First-principles data

Ti5GeSi2 (space group I4/mcm) / r2SCAN / unit-cell volume (32 atoms) 498.2 Å³
Si5C4Ge (space group I-4m2) / HSE06 / cell volume V 237.4 Å³ / number of formula units Z 2 / volume per atom 11.87 Å³
AgIn15As16 (space group I-43m) / r2SCAN+rVV10 / conventional cell volume (64 atoms) 1786 Å³
HfMoN2 (space group P-6) / r2SCAN / unit-cell volume (12 atoms) 138.0 Å³ / volume per atom 11.50 Å³
Ge5Si3 (space group R3m) / PET-OMat-S (machine-learned potential) / volume of the conventional unit cell (hexagonal axes, 24 atoms) 537.3 Å³
BiTaO4 (space group Pnna) / vdW-DF3-opt2 / unit cell volume 333.8 Å³ / number of formula units Z 4
RhNb2Ti5 (space group Fmm2) / r2SCAN / cell volume V 529.0 Å³ / number of formula units Z 4 / volume per atom 16.53 Å³
AgPtMg2Ba (space group I4mm) / r2SCAN / unit cell volume (Z = 2) 245.2 Å³
Al2Os (space group I4/mmm) / PBE / volume of the unit cell (6 atoms) 84.54 Å³
Bi2S2ICl (space group Pmm2) / HSE06+D3 / unit cell volume 179.6 Å³ / number of atoms in the cell 6 / volume per atom 29.93 Å³
SnRhY (space group Pnma) / r2SCAN / volume of the unit cell 257.5 Å³ / number of formula units Z 4 / volume per atom 21.46 Å³
ZnLaSi (space group P6_3/mmc) / r2SCAN / volume of the unit cell 135.2 Å³ / number of formula units Z 2